First-principles data

1. zinc-blende ZnS (F-43m), -0.8% biaxial strain in the (001) plane: PBEsol (remark: doubtful) out-of-plane strain ε_⊥ for the (001) orientation 0.972 %
2. Cd2SbI (P-4m2): r2SCAN+rVV10 D_calc 5.33 g/cm3, energy relative to competing phases 50 meV/atom, atomization energy per atom 1.99 eV atom⁻¹
3. SbS2 (R-3m, No. 166): r2SCAN D_calc 4.26 g/cm3, energy relative to competing phases 122 meV/atom, atomization energy per atom 2.95 eV atom⁻¹, D(E_F) 0.58 per eV per atom
4. LiCo7 (Im-3m, No. 229), double counting: fixed, kelvin: 600: PBEsol+DMFT at 600 K with a fixed double counting, paramagnetic band gap of the paramagnetic state from DMFT 0.0 eV, DMFT mass enhancement 3.3, γ_DMFT per f.u. 250.1 mJ/(mol K²), largest long-lived local moment along one axis in paramagnetic DMFT 1.1 μB, maximum DMFT instantaneous local moment √⟨m_z²⟩ 1.68 μB